DFT results

TiRuO3 (titanium ruthenium oxide) [R-3] / MACE-MPA-0 (machine-learned potential) (remark: doubtful: it relaxed to a cell whose proportions differ from the given one's by over 8%) / unit cell volume (hexagonal axes) 320.1 Å³ / number of formula units Z 6 / volume per atom 10.67 Å³
RbSbSe2 [C2/c] / r²SCAN+rVV10 / unit cell volume (16 atoms) 566.4 Å³
Ni10Al7Bi intermetallic [I4/mmm] / r²SCAN / unit cell volume 930.2 Å³ / number of atoms in the cell 72
BaAl2Ge (barium aluminum germanide) [Pmmn] / r²SCAN / cell volume 399.0 Å³ / number of formula units Z 4
Ti2ZnSi (titanium zinc silicide) [P4/mmm] / rMS-RPBEl / unit cell volume (Z = 1) 59.52 Å³
Sc2Y3In3O12 [R3] / MACE-MPA-0 (machine-learned potential) / unit cell volume (hexagonal axes, 60 atoms) 811.5 Å³
Sc2WMo [P4mm] / GGA-PBEsol / unit-cell volume 76.13 Å³ / number of formula units Z 1 / volume per atom 19.03 Å³
BaSn2AsN [C222_1] / r²SCAN / unit cell volume (20 atoms) 566.8 Å³